Q: What does r²SCAN with HSE06 band edges give for crystalline Mo₃AlC₄ on an amorphous ZrO₂ substrate, with 7 O/nm² at the interface (remark: a learned potential made the glass; doubtful)?
A: The hole barrier height is 3.889 eV.

Q: What does r²SCAN with HSE06 band edges give for largely disordered Au₃Re on an amorphous Al₂O₃ substrate, with 4.5 O/nm² at the interface (remark: a learned potential made the glass; doubtful)?
A: The hole barrier height is 2.087 eV.

Q: What does r²SCAN with hybrid band edges give for amorphous Al0.5La0.5O0.91N0.39 on 4H-SiC (remark: a learned potential made the glass)?
A: The ΔEv (4H-SiC relative to Al₀.₅La₀.₅O₀.₉₁N₀.₃₉) is 0.655 eV.

Q: What does r²SCAN+rVV10 with HSE06 band edges give for Bi₄Ge₃O₁₂(110) contacted by NiAl(111) (remark: this method failed a lab check: a barrier's change between two metals on one substrate)?
A: The hole barrier height is 3.10 eV.

Task: estimate the r²SCAN+rVV10 with HSE06 band edges result for ML Bi₂Se₃ in contact with 1T-TaSe₂ (remark: this method failed a lab check: a barrier's change between two contacts, against spectra).
Answer: hole barrier height 1.316 eV

Task: estimate the r²SCAN with HSE06 band edges result for Re₃Ti on an amorphous HfO₂ substrate (remark: a learned potential made the glass; doubtful).
Answer: hole barrier height 4.027 eV

Q: What does r²SCAN with hybrid band edges give for the 4H-SiC/amorphous Hf₀.₆Ta₀.₄O₂.₂ interface (remark: a learned potential made the glass)?
A: The ΔEv (4H-SiC relative to Hf₀.₆Ta₀.₄O₂.₂) is 2.167 eV.

Task: estimate the r²SCAN+rVV10 with HSE06 band edges result for Bi₄Ge₃O₁₂(110) contacted by Ba₃SnO(110) (remark: this method failed a lab check: a barrier's change between two metals on one substrate).
Answer: hole barrier height 2.70 eV